First-principles data

TiIr6Zn5 [Immm] by r2SCAN → DOS(E_F) 0.35 per eV per atom
La6Ru2PdBr3 [C2/m, no. 12] by r²SCAN+rVV10 → DOS(E_F) 0.37 per eV per atom
ZrNi12 [I4/mmm, no. 139] by r2SCAN → DOS(E_F) 1.22 per eV per atom
Ba2Au6ZnAl [R-3m] by r2SCAN → DOS(E_F) 0.40 per eV per atom
ZrSeI [Pmmn, no. 59] by r²SCAN+rVV10 → DOS(E_F) 0.38 per eV per atom
WTe2 (tungsten(IV) telluride) [Pmn2_1, no. 31] by r²SCAN+rVV10 → DOS(E_F) 0.13 per eV per atom
CdGeBi2 [I-42d, no. 122] by r²SCAN+rVV10 → DOS(E_F) 0.066 per eV per atom
Sc4GaC2S [P-6m2, no. 187] by r2SCAN → DOS(E_F) 0.33 per eV per atom
ScHf3Zn8 [P3m1, no. 156] by r2SCAN → DOS(E_F) 0.62 per eV per atom
SrAg3Mn4O12 [Im-3, no. 204] by r²SCAN+U → DOS(E_F) 0.19 per eV per atom
Nb3Ru4Al [P4/mmm, no. 123] by r2SCAN → DOS(E_F) 0.51 per eV per atom
LaNi4P3 [P4/mmm, no. 123] by r2SCAN → DOS(E_F) 0.78 per eV per atom
Pt3CuBe2 [P4/mmm, no. 123] by r2SCAN → DOS(E_F) 0.25 per eV per atom
Mg4Pd3As [R-3m, no. 166] by r2SCAN → DOS(E_F) 0.33 per eV per atom
Sr2MgIr3As4 [P-4m2, no. 115] by r2SCAN → DOS(E_F) 0.48 per eV per atom
WMoCr [I4mm, no. 107] by r2SCAN → DOS(E_F) 0.51 per eV per atom